DFT results

half-Heusler LuNiSb was studied in MS2, where its cell volume equals 233.9 Å³, its number of atoms in the cell equals 12 and its volume per atom equals 19.49 Å³.
Within SevenNet-l3i5 (machine-learned potential), Ge2Si5 (space group C2/m, monoclinic) is found to have a cell volume (Z = 4) of 596.4 Å³ and a volume per atom of 21.30 Å³.